First-principles data

At the DFT (r2SCAN) level, BaSrAt₄ (Pm) shows a M_tot per f.u. of 0.00 Bohr magnetons. At the DFT (r2SCAN) level, Sc3Ni8Pt (R3m) shows a magnetic moment of 1.63 μB/formula unit. At the r²SCAN+rVV10 level, Sc₂SnO₅ (Cc) shows a magnetic moment of 0.00 μB/formula unit. At the r²SCAN+rVV10 level, CdZnInOF₅ (Pca2₁) shows a total spin moment of 0.00 μB/formula unit. At the DFT (r2SCAN) level, TiV₂Pd₉ (P3̄m1) shows a net magnetisation of 0.00 μB per formula unit. According to DFT (r2SCAN), NaLiV₄O₁₀ (Pm) (remark: another spin order may be lower) has a total magnetic moment of 2.00 μB per formula unit. At the PBE0 level, CuSi₁₅N₃₂ (R3̄) (remark: the magnetic order is undecided) shows a magnetic moment per formula unit of 1.00 μB. At the hybrid DFT (HSE06) level, Mg₃Be₁₂Al₂N₁₂ (P3̄1m) shows a magnetic moment per formula unit of 0.00 μB. According to r²SCAN+rVV10, Zr₄In₂C₃ (P3̄m1) (remark: the magnetic order is undecided) has a magnetic moment of 0.35 μB/formula unit. At the DFT-PBEsol level, Sr₄CoPd₃As₄ (P6₃/mmc) shows a total spin moment per formula unit of 2.00 μB. According to DFT (r2SCAN), PbThO₃ (P4/mmm) has a total magnetic moment of 1.0 μB/formula unit. At the hybrid DFT (HSE06) level, Li₂CaSn (Fm3̄m) shows a total magnetic moment of 0.00 μB per formula unit.